Simulation summary

NaRb2TlF6 (R-3); DFT-PBEsol; average ε_∞ 2.308; long-wavelength index of refraction (isotropic average) 1.519; n_e − n_o -0.003
MgAu2SiS4 (I-42m); N12 (remark: doubtful); average ε_∞ 7.174; long-wavelength index of refraction (isotropic average) 2.678
Li4CuNBrCl (Imm2), (010) in-plane biaxial strain of +1%; DFT-PBEsol (remark: doubtful); average ε_∞ 4.552; long-wavelength index of refraction (isotropic average) 2.134
RbK2NaBr4 (P2/m); AM05; average ε_∞ 2.601; long-wavelength index of refraction (isotropic average) 1.613
BaHgF4 (P4/mmm); AK13; average ε_∞ 2.610; absorption edge at α = 10 μm⁻¹ 4.463 eV; R(589 nm) 5.619 %; real refractive index (589 nm) 1.621; k (589 nm) 0.000; real refractive index (193 nm) 1.219
Sb2O2S (P2_1/m); r2SCAN+D4; average ε_∞ 5.323; long-wavelength index of refraction (isotropic average) 2.307
barium monoaluminate (P6_322), +5.4% [1-100]/[0001] shear strain; DFT (LDA); average ε_∞ 3.050; long-wavelength index of refraction (isotropic average) 1.746 [experiment: unstrained BaAl2O4 (P63): refractive index = 1.683 (at 589 nm)]
BaSrTi2O6 (Fm-3m); r2SCAN+D3(BJ)-ATM; average ε_∞ 5.832; long-wavelength index of refraction (isotropic average) 2.415; n_e − n_o 0.000 [experiment: Ba0.5Sr0.5TiO3 (alloy, Pm-3m): electronic permittivity = 5.48 (298 K, square of refractive index, film deposited at 50% OMR, refractive index squared); Ba0.5Sr0.5TiO3 (alloy, perovskite, Pm-3m): refractive index = 2.19 (film, at 850 nm, average over 800-900 nm, Swanepoel envelope)]
spinel zinc silicate; PBEsol+U; average ε_∞ 3.758; long-wavelength index of refraction (isotropic average) 1.938; n_e − n_o 0.000 [experiment: Zn2SiO4 (rhombohedral, R-3): size of the birefringence = 0.02; Zn2SiO4 (willemite, R-3): refractive index = 1.691 (at 589 nm)]
Al4As2PSb (I-4); DFT-PBEsol (remark: doubtful); average ε_∞ 10.00; long-wavelength index of refraction (isotropic average) 3.163
Na3Ca3P2Sb (P-62m), on the lattice of Na3Sr3P2Sb; DFT-r2SCAN (remark: doubtful); average ε_∞ 7.736; long-wavelength index of refraction (isotropic average) 2.781
Na2HOBr (P21/m); DFT-PBEsol; average ε_∞ 2.770; long-wavelength index of refraction (isotropic average) 1.664
CsK3Au2P2 (Pm); DFT-PBEsol (remark: doubtful); average ε_∞ 7.196; long-wavelength index of refraction (isotropic average) 2.683
RbK2Cu3P2 (R-3m); DFT-PBEsol (remark: doubtful); average ε_∞ 7.761; long-wavelength index of refraction (isotropic average) 2.786
Ba2RhTaO6 (Fm-3m); DFT-PBEsol (remark: doubtful); average ε_∞ 6.795; long-wavelength index of refraction (isotropic average) 2.607
Al4GeO8 (C2/m); r2SCAN+D3(BJ); average ε_∞ 3.028; long-wavelength index of refraction (isotropic average) 1.740